Calculated properties

DFT-r2SCAN run on molybdenum rhenium silicide MoRe3Si4 [R3, rhombohedral] finished: total spin moment = 0.00 μB/formula unit
vdW-DF3-opt2 run on IrO2 [P-3m1] finished: net magnetic moment = 0.00 μB/formula unit